According to r²SCAN+rVV10, melt-quenched amorphous tantalum zinc titanium germanium oxide (Ta₀.₅₂Zn₀.₁₉Ti₀.₁₇Ge₀.₁₂O₂.₀₇) (remark: a learned potential made the glass) has a constant-volume specific heat (harmonic approximation, 100 K) of 0.155 J g⁻¹ K⁻¹, a constant-volume specific heat (harmonic approximation, 150 K) of 0.228 J g⁻¹ K⁻¹, a constant-volume specific heat (harmonic approximation, 200 K) of 0.285 J g⁻¹ K⁻¹, a constant-volume specific heat (harmonic approximation, 250 K) of 0.329 J g⁻¹ K⁻¹, a constant-volume specific heat (harmonic approximation, 300 K) of 0.361 J g⁻¹ K⁻¹ and a constant-volume specific heat (harmonic approximation, 400 K) of 0.405 J g⁻¹ K⁻¹.